Task: estimate the PET-OMat-S (machine-learned potential) result for CoNi$_{3}$Sc$_{6}$Zn$_{2}$ [I4mm].
Answer: transverse speed of sound in a polycrystal 2.752 km/s and elastic Debye temperature 358.7 K

Task: estimate the PET-OMAD-S (machine-learned potential) result for Ba3SrSi8 [R32].
Answer: transverse speed of sound in a polycrystal 2.818 km/s and elastic Debye temperature 321.4 K

Task: estimate the PBEsol result for BrCl$_{3}$S$_{2}$Sr$_{4}$ [Cm].
Answer: transverse speed of sound in a polycrystal 1.718 km/s and elastic Debye temperature 182.1 K

Q: What does PBEsol give for CsKLi$_{4}$Rb$_{2}$Te$_{4}$ [I4mm]?
A: The transverse speed of sound in a polycrystal is 1.665 km/s and the elastic Debye temperature is 174.5 K.

Q: What does PBEsol give for BrCl$_{3}$GaNa [P1]?
A: The transverse speed of sound in a polycrystal is 1.047 km/s and the elastic Debye temperature is 112.5 K.

Task: estimate the PBEsol result for HfZrIr3W [R3m].
Answer: transverse speed of sound in a polycrystal 2.687 km/s and elastic Debye temperature 349.0 K

Q: What does PET-OMAD-S+D3(BJ) (machine-learned potential) give for AlGaMgS$_{2}$SeTe [P1]?
A: The transverse speed of sound in a polycrystal is 2.210 km/s and the elastic Debye temperature is 255.5 K.

Task: estimate the rev-vdW-DF2 result for Pd2PtTe3Se3 [R3].
Answer: transverse speed of sound in a polycrystal 1.840 km/s and elastic Debye temperature 215.1 K